First-principles data

With r2SCAN, we obtain for MgGeP2O8 in C2/m (at 600 K) a median group velocity of heat-carrying phonons along the direction of lowest thermal conductivity of 2.1 km/s and a median lifetime of the phonons responsible for heat conduction along the hardest heat-flow direction of 1.8 ps.